r2SCAN run on tetragonal Ru₃AlSi₂ (space group No. 123) finished: formation energy per atom = -0.74 eV per atom
r2SCAN run on tetragonal Fe₃Ir₄ (space group No. 139) finished: max. atomic moment = 3.16 μB, μ0M = 0.00 T, magnitude of the spin polarisation P at the Fermi energy = 0.00 %, ferromagnetic stabilization energy relative to the lowest competing magnetic order = -213 meV per magnetic atom
r2SCAN run on TlTiVO6 (space group P42nm) finished: calculated energy gap = 0.90 eV
r2SCAN run on hexagonal Zr₄Mo₃ (space group No. 191) finished: cell volume per atom = 19.6 Å³ per atom
r2SCAN run on Sc6CoIn2 (space group P-62m) finished: Co local moment = 1.06 μB, In local moment = -0.06 μB
r2SCAN+U run on monoclinic Cs₂K₄Cu₂O₅ (space group No. 5) finished: absolute value of the nuclear quadrupole coupling constant of copper = 16.6 MHz, highest pure quadrupole resonance frequency of copper = 8.57 MHz
r2SCAN+rVV10 with HSE06 band edges run on C6H3Cl2OTl (space group P21/c), O vacancy, in equilibrium with the phases into which the crystal would decompose finished: defect formation energy at the valence band maximum (q = +2) = 1.92 eV, defect formation energy at the valence band maximum (q = +1) = 1.07 eV, defect formation energy at the valence band maximum (q = 0) = 1.24 eV, defect formation energy at the valence band maximum (q = -1) = 4.55 eV, defect formation energy at the valence band maximum (q = -2) = 8.56 eV
Stillinger-Weber (force field) run on trigonal Cd₈SSe₇ (space group No. 156) finished: cell volume per atom = 27.3 Å³ per atom
r2SCAN run on tetragonal SrMnRhAs₂ (space group No. 119) finished: cell volume per atom = 20.2 Å³ per atom
r2SCAN run on tetragonal Mg₃Cu₂ (space group No. 127) finished: L* (CIELAB colour) = 94, a* coordinate in CIELAB color space = 0.00, b* (CIELAB color) = 1, C*ab = 1
r2SCAN run on tetragonal Cs₄AuSe (space group No. 141) finished: shortest Cs–Se bond length = 3.65 Å, shortest Cs–Au bond length = 3.76 Å
HSE06 run on ZnSe, Ru migration by the interstitial mechanism, zinc-blende, charge +2 (remark: The program warned of excitonic_instability at the lowest form or on the highest hop, so an electronic state may not be the lowest; At the highest saddle the closed shell isn't the lowest electronic state; If the spin changes on the way, to 2 unpaired electrons, the barrier in r2SCAN in the smaller cell could be as low as 1.50 eV; If the spin changes on the way, to 4 unpaired electrons, the barrier in r2SCAN could be as low as 1.34 eV; this method missed its lab check) finished: migration energy Em for 3D transport = 2.46 eV
LAK run on monoclinic Ga2S3 (space group Cc) finished: calculated energy gap = 2.53 eV; vs experiment: band gap 3.2 eV
r2SCAN run on rhombohedral WC (space group No. 160), partner: Ni(001), face: (0 0 1) finished: r²SCAN adhesion energy per unit area on nickel (001) = 5.12 J m-2, wetting ratio Wad/2γ with Ni(001) (r²SCAN) = 1.00
r2SCAN run on monoclinic Sr₆NiIn₂ (space group No. 14) finished: Ni local moment = -0.06 μB, In local moment = -0.09 μB
r2SCAN run on hexagonal Zr₂CuZn₃ (space group No. 194) finished: density of electronic states at εF = 0.45 per eV per atom
r2SCAN+rVV10 run on triclinic C₁₅H₁₄InNOS (space group No. 2) finished: cell volume per atom = 10.1 Å³ per atom
PBEsol run on LiZn4AlSi6S6 (space group Cmc21) finished: K0 = 70 GPa
r2SCAN run on MoZn6 (space group Fm-3m) finished: νH = 0.294, polycrystalline longitudinal sound velocity = 4.887 km/s, transverse sound velocity vt of the polycrystalline aggregate = 2.639 km/s, Debye temperature ΘD from the average sound velocity = 349.4 K
HSE06 run on diamond cubic Si (space group Fd-3m), Al on Si's site next to interstitial Fe finished: ε(+/0) − Ev = 0.17 eV, Ec − ε(+/0) = 0.98 eV
r2SCAN run on cubic Sr₂Pt₂O₇ (space group No. 227) finished: density of electronic states at εF = 0.22 per eV per atom
r2SCAN run on SrB2S4 (space group P21/c), (120) surface, ending in 2 S over SrS finished: surface energy σ = 0.31 J m-2
r2SCAN run on rhombohedral Ti₃Mo₂Al₂C₃ (space group No. 160), neutral Mo-site vacancy (VMo) (site 1 of 2), 40-atom cell, from the pure elements finished: ΔEf = 2.99 eV
r2SCAN run on trigonal LiGaSiF₆ (space group No. 149) finished: hole eff. mass (ab plane) = 2.1 m₀, c-axis hole effective mass = 1.1 m₀
r2SCAN run on monoclinic V₃Mo₃Ru (space group No. 11) finished: interband contribution to ε2 at 0.5 eV = 94, interband contribution to ε2 at 0.75 eV = 52, interband contribution to ε2 at 1 eV = 48, interband contribution to ε2 at 1.25 eV = 46, interband contribution to ε2 at 1.5 eV = 41, interband contribution to ε2 at 2 eV = 33
r2SCAN+rVV10 run on rhombohedral ZrSnSe₂ (space group No. 166) finished: cell volume per atom = 26.4 Å³ per atom
r2SCAN run on monoclinic Pt₇Al₃ (space group No. 12) finished: real part of the dielectric function at 633 nm = 0.93, Im(ε) at 633 nm = 22
r2SCAN+rVV10 run on rhombohedral La₂MgN (space group No. 160) finished: fractional change in magnetic moment per fractional change in volume = 1.54, bulk modulus = 44.3 GPa
r2SCAN run on tetragonal MgTa₄Ru₅ (space group No. 123) finished: modulus of rigidity = 77.7 GPa, Young's modulus = 208 GPa, Poisson's ratio ν = 0.34, mass per unit volume = 13.3 g cm⁻³, bulk modulus = 210 GPa, A^U = 0.48
PBEsol run on VBiO3 (space group Pm-3m) (remark: not the ground state) finished: net magnetization = 0.32 Bohr magnetons per atom
r2SCAN+SOC run on tetragonal Sr₂Ag₂SeSF₂ (space group No. 99) finished: SOC-induced valence-band spin splitting = 0.00 meV, conduction band spin-splitting energy = 0.00 meV, conduction-band spin-splitting constant α = 0.12 eV Å
r2SCAN run on monoclinic RbLi(NO₃)₂ (space group No. 15) finished: m*h (∥ [101]) = 28 m₀, effective hole mass 17° away from the [101̄] direction = 35 m₀, b-axis hole effective mass = 43 m₀